DFT results

Formula	Symmetry	Functional	Volume of the conventional unit cell (8 atoms) [Å³]	Volume per atom [Å³]
rocksalt gallium arsenide	Fm-3m, #225	DFT-PBE	156.8	19.61